Calculated properties

[PET-OMat-S (machine-learned potential)] hcp silver: lowest optical-branch frequency at the BZ center (negative for an imaginary mode) = 66.63 cm-1
[PBEsol] Rb4GaBr5 [I4], on the lattice of K4GaBr5: lowest optical-branch frequency at the BZ center (negative for an imaginary mode) = 32.83 cm-1
[SevenNet-l3i5 (machine-learned potential)] FeCoNi₂ [Pmmm]: lowest optical-branch frequency at the BZ center (negative for an imaginary mode) = 104.3 cm-1
[r2SCAN] RbNaSe [P4/nmm]: lowest optical-branch frequency at the BZ center (negative for an imaginary mode) = 60.85 cm-1, average ε∞ = 3.552, n∞ (orientational average) = 1.885, refractive index difference ne − no = -0.003
[PET-OMAD-S (machine-learned potential)] Cd₃Sn₂SeTe₄ [I4mm], fixed Pb₃Sn₂SeTe₄ cell (remark: doubtful: a control may not isolate what it is meant to, or may not be quite as described): lowest optical-branch frequency at the BZ center (negative for an imaginary mode) = -72.98 cm-1
[LDA] CsLiSe [P4/nmm]: lowest optical-branch frequency at the BZ center (negative for an imaginary mode) = 58.31 cm-1
[PBEsol] TaMoAuAl₅ [Pmm2]: lowest optical-branch frequency at the BZ center (negative for an imaginary mode) = 87.17 cm-1
[r2SCAN] RbUF₆ [R3̄] (remark: doubtful): lowest optical-branch frequency at the BZ center (negative for an imaginary mode) = 72.45 cm-1
[PET-MAD-S 1.6 (machine-learned potential)] Sn₃Si₄Ge₇ [R3m]: lowest optical-branch frequency at the BZ center (negative for an imaginary mode) = 30.16 cm-1, lattice thermal conductivity (κxx + κyy + κzz)/3 at room temperature = 19.62 W/mK, basal-plane (⊥ c) lattice thermal conductivity at room temperature = 24.15 W/mK, c-axis component of the lattice thermal conductivity tensor at room temperature = 10.57 W/mK, directionally averaged lattice thermal conductivity at room temperature without isotope scattering = 22.35 W/mK
[PBEsol] HfTi₃Mo₂Pt₂ [I4mm], biaxially strained by -1.2% in the (110) plane: lowest optical-branch frequency at the BZ center (negative for an imaginary mode) = 67.29 cm-1
[PBEsol] Al₄SiGe₃P₄ [Cm], biaxially strained by -2% in the (001) plane: lowest optical-branch frequency at the BZ center (negative for an imaginary mode) = 58.99 cm-1
[PBEsol] K₃TaSeTe₃ [R3m], uniaxially strained by +1.6% along [11̄00]: lowest optical-branch frequency at the BZ center (negative for an imaginary mode) = 44.61 cm-1